Simulation summary

[r²SCAN+U] KFe(HSO₄)(SO₄)·2H₂O in P1: 300 K effective density of valence-band states NV = 1.1e+21 cm⁻³, splitting between the top valence band and the next same-spin band = 1.95 eV, energy separation between the spin-up and spin-down valence-band maxima = 1.34 eV
[r2SCAN meta-GGA] Ba2Rh2In in C2/c: Vzz(Ba) = -11.5 ×10²¹ V/m², η of the EFG at Ba = 0.96, Ba quadrupolar coupling constant CQ (absolute value) = 65.8 MHz, Ba NQR frequency ν_NQR (highest line) = 37.6 MHz, Vzz(Rh) = -4.14 ×10²¹ V/m², η of the EFG at Rh = 0.50